Simulation summary

formula	space group	functional	450 nm reflectance [%]	550 nm reflectance [%]	633 nm reflectance [%]	650 nm reflectance [%]
Ba$_3$Sn$_2$Ge$_4$ (barium tin germanide)	C2/m	r2SCAN	50	47	47	47
As$_3$NSn$_2$Zn$_2$	C2	r2SCAN	34	37	38	39
intermetallic NbIr$_2$Zn	I4/mmm	r2SCAN	53	53	54	54
Zr2Nb2Ru	I4/mmm	r2SCAN	56	58	59	59
intermetallic Y$_5$RhPt$_2$	Pbam	r2SCAN	33	53	56	56
Zr$_5$RuSb$_3$ (zirconium ruthenium antimonide)	P6$_3$/mcm	r2SCAN	51	53	53	53
intermetallic Ni$_4$PtCu$_{15}$	P4/mmm	r2SCAN	60	63	62	63
La2AuZn7	P-4m2	r2SCAN	58	57	67	68
CaLa8Co2	C2/m	r2SCAN	57	61	61	61
Zr2Zn2GaAl	P-6m2	r2SCAN	43	47	51	51
Mg4Au5Sn	P4/mmm	r2SCAN	81	84	85	84
intermetallic Pa$_2$ZnAl$_3$	P6$_3$/mmc	r2SCAN	56	57	63	64
AgGaSe$_2$ (silver gallium selenide)	Pmn2$_1$	r2SCAN+rVV10	25	30	29	29
intermetallic Hf$_3$Mn$_2$In	P4/mmm	r2SCAN	54	54	52	52
Ta2Te3	P21/m	r2SCAN+rVV10	37	36	40	40
intermetallic SrAgIn$_2$	R$\bar{3}$m	r2SCAN	41	40	47	49